[r²SCAN] BaCa₂P₂ (space group P-3m1): net spin moment = 0.00 μB per atom
[r²SCAN+SOC] Ge3TeSe2 (space group P21/m), holes (remark: The undoped crystal's own electrons and holes change the coefficient by 10 μV/K or more up to 10¹⁸ per cm³ at 300 K, up to 10¹⁹ at 600 K and up to 10²⁰ at 900 K, and the second set's often at heavier doping and lower temperature too. Those values, of which some even have their sign reversed, hang on the gap, and on giving electrons and holes the same relaxation time. r2SCAN usually makes a gap too narrow. HSE06 gives these bands a gap of 0.42 eV): Seebeck coefficient (1e+18 cm⁻³ doping, 600 K) = -113 μV K⁻¹, Seebeck coefficient (1e+19 cm⁻³ doping, 600 K) = 136 μV K⁻¹, Seebeck coefficient (1e+20 cm⁻³ doping, 600 K) = 157 μV K⁻¹, Seebeck coefficient (1e+21 cm⁻³ doping, 600 K) = 38 μV K⁻¹
[r²SCAN+rVV10 shifted to the HSE06 gap] Rb₈Au₂O₃ (space group C2/m): real part of the refractive index for E ∥ b at 589 nm = 2.26, refractive index at 589 nm at 15° to the c axis = 2.28, refractive index n at 33° from [100] (λ = 589 nm) = 2.40
[r²SCAN] HfNiAs (space group Pnma): DOS(E_F) = 0.44 per eV per atom
[DD-RSH-CAM] Sr₂AlGeP (space group P2₁/m), point defect Li_Sr, crystallographic site 2e, x/a = 0.18, y/b = 0.25, z/c = 0.4: (−1/0) acceptor level above the valence band = 0.00 eV, (−1/0) acceptor level below the conduction band = 0.67 eV
[r²SCAN] Nb₃S (space group I-42m): DOS(E_F) = 0.50 per eV per atom
[an optimally tuned hybrid (PBE-based)] B₆AsP₅ (space group C222): tuned amount of Fock exchange in the short range = 22.6 %, position variance ⟨r²⟩ − ⟨r⟩² of the tuning Wannier function = 2.79 Å²
[r²SCAN] Er₂Ni₂Sn (space group P4/mbm): ρλ product along the least favorable axis = 19.8 ×10⁻¹⁶ Ω m²
[r²SCAN+rVV10] orthorhombic SrNbO₃(010) on top of fcc Al(100): work of interfacial separation = 1.93 J/m2, minimum interfacial distance = 1.93 Å, contact potential = -2.43 eV
[r²SCAN] La₃Pd₂₀Ge₆ (space group Fm-3m): plasma frequency ω_p = 3.04 eV, √⟨v_F²⟩ = 4.05 ×10⁵ m/s, interconnect figure of merit ρλ = 23.1 ×10⁻¹⁶ Ω m²
[r²SCAN] MnCo₃Al₂ (space group P4/mmm): elastic tensor component C11 = 299 GPa, elastic tensor component C12 = 131 GPa, elastic tensor component C13 = 122 GPa, elastic tensor component C33 = 310 GPa, elastic tensor component C44 = 154 GPa, elastic tensor component C66 = 157 GPa
[r²SCAN+rVV10] Cs4TlSbCl12 (space group I41/amd): E_form = -1.68 eV atom⁻¹
[r²SCAN] PtCuSn₂(10-10) surface (space group P-3m1), outermost layer Sn, subsurface PtCu: directionally averaged tensile surface stress = -0.1 N/m
[r²SCAN+rVV10 shifted to the HSE06 gap] (CNS3Br)(AsF6) (space group P-1): refractive index at 589 nm at 50° to the c axis = 0.00, refractive index at 589 nm at 41° to the c axis = 1.91, refractive index n at 31° from [100] (λ = 589 nm) = 2.23
[r²SCAN] TiPdIn₂ (space group P4/mmm): ρλ product along the least favorable axis = 17.8 ×10⁻¹⁶ Ω m²
[r²SCAN] Mg₄Zr₂AgAu₃Ga₄ (space group Pm): atomic volume = 18.8 Å³ per atom
[r²SCAN with HSE06 band edges] MgCrO4 (space group Cmcm), Al on Mg's site, in equilibrium with the phases into which the crystal would decompose (remark: further charges may be stable): E_f(q = +1, E_F = E_VBM) = -1.25 eV, E_f(q = 0, E_F = E_VBM) = 1.37 eV
[r²SCAN+rVV10 with HSE06 band edges] BaMg₂P₂ (space group P-3m1), point defect K_Ba, at the allowed chemical potentials that minimize its formation energy: formation energy for E_F in the middle of the band gap = 0.10 eV
[MACE-MPA-0 (machine-learned potential)] Fe5Co2 (space group C2/m), +3% uniaxial strain along [010], other dimensions held: strain energy E_s = 9.453 meV per atom, σ_uniaxial (tensile > 0) = 8.290 GPa
[r²SCAN] Nb3Al2 (space group I4/mmm), (107) surface: work function φ = 4.28 eV
[r²SCAN] La₂HfPt₄Ge₃ (space group P-4m2): DOS(E_F) = 0.65 per eV per atom
[HSE03+SOC] TiRh₂Al₅ (space group Cm), -0.8% [001] uniaxial strain: D(E) averaged from about 0.2 eV below to about 0.2 eV above E_F = 0.410 states/eV per atom
[r²SCAN] K₂NaTlF₆ (space group Fm-3m): E_form = -2.65 eV atom⁻¹
[r²SCAN] Ca₂Pd₃GaGe₄ (space group P-4m2): CIELAB lightness L* = 77, redness (a*) = 5, CIELAB b* (+ yellow, − blue) = 11, CIE 1976 a,b chroma = 12